Simulation summary

Cu₂Sn₂Sr (#12) by DFT (r2SCAN) -> crystal density 6.72 g/cm3, energy above the convex hull of competing phases -2 meV/atom, cohesive energy (E_coh) 3.60 eV atom⁻¹, DOS at the Fermi level 0.37 per eV per atom
Au₄Ba (#139) by DFT (r2SCAN) -> total DOS at the Fermi energy calculated with SOC 0.19 per eV per atom
Bi₂Pb₅S₈ (#164) by hybrid DFT (HSE06) -> computed smallest direct band-gap energy E_g,dir 0.93 eV, computed band gap with SOC 0.44 eV
GaSb/In₀.₁₂₅Al₀.₆₈₇₅Ga₀.₁₈₇₅As₀.₀₆₂₅Sb₀.₉₃₇₅ on a (001) GaSb substrate by HSE06+SOC -> conduction band discontinuity ΔE_c (positive if higher in In₀.₁₂₅Al₀.₆₈₇₅Ga₀.₁₈₇₅As₀.₀₆₂₅Sb₀.₉₃₇₅) 0.456 eV, valence band discontinuity ΔE_v (positive if higher in GaSb) 0.289 eV, computed band gap E_g of GaSb 0.589 eV, computed band gap E_g of In₀.₁₂₅Al₀.₆₈₇₅Ga₀.₁₈₇₅As₀.₀₆₂₅Sb₀.₉₃₇₅ 1.33 eV
Ca₂O₅Te (#15), hole carriers by HSE06+SOC -> S at carrier concentration 1e+18 cm⁻³ and T = 300 K 601 uV/K, S at carrier concentration 1e+19 cm⁻³ and T = 300 K 403 uV/K, S at carrier concentration 1e+20 cm⁻³ and T = 300 K 213 uV/K, S at carrier concentration 1e+21 cm⁻³ and T = 300 K 75 uV/K
In-Ga-Ge-O glass (cation ratio In:Ga:Ge = 65:23:12) by r2SCAN with HSE06's shift (remark: a learned potential made the glass) -> RI at 633 nm 2.037
MnTe (manganese telluride) (#11) by DFT (r2SCAN) -> T_MF 898 K, paramagnetic Curie temperature θ_p -1600 K, magnon energy bandwidth 104 meV [experiment: MnTe (phase not stated): Curie-Weiss temperature -690 K (hexagonal layer magnetic ion lattice)]
tetragonal gadolinium niobate, -1.2% (001) biaxial strain by hybrid DFT (HSE06) -> magnetic moment 1.2 μB per atom
RhAs3 (Im-3), (211) surface, ending in half a plane of Rh over As by DFT (r2SCAN) -> E_vac − E_F 4.7 eV
ordered Sn₀.₂₅Ge₀.₇₅Te (#160) by r2SCANh -> computed widest DOS gap near the Fermi level E_F 0.477 eV, computed energy separation between the highest filled and lowest empty states 0.477 eV
CdTe/Cd₀.₆₂₅Mg₀.₃₇₅Te on a (001) CdTe substrate by HSE06+SOC -> conduction band discontinuity ΔE_c (positive if higher in Cd₀.₆₂₅Mg₀.₃₇₅Te) 0.337 eV, valence band discontinuity ΔE_v (positive if higher in CdTe) 0.227 eV, computed band gap E_g of CdTe 1.27 eV, computed band gap E_g of Cd₀.₆₂₅Mg₀.₃₇₅Te 1.83 eV
D8m pentatungsten trisilicide, (111) slab by DFT (r2SCAN) -> surface formation energy 2.6 J/m^2
CdAs₂ (cadmium diarsenide) (#92), absolute temperature 600 K by r2SCAN+rVV10 -> phonon frequency below which 50% of the heat is carried for a grain size of 100 nm 33 1/cm, phonon frequency below which 90% of the heat is carried for a grain size of 100 nm 96 1/cm
C₆H₈N₈O₈ (#12), P = 6 GPa by DFT-LDA -> hole effective mass (harmonic mean over directions) 0.987 m₀
O₅PtSrY₂ (#127) by DFT (r2SCAN) -> energy above the ground-state hull 52 meV/atom, cohesive energy (E_coh) 6.26 eV atom⁻¹, crystal density 7.34 g/cm3, formation energy per atom including spin-orbit coupling -2.931 eV atom⁻¹
Hf2Cr3Fe (C2/m) by DFT (r2SCAN) -> crystal density 10.4 g/cm3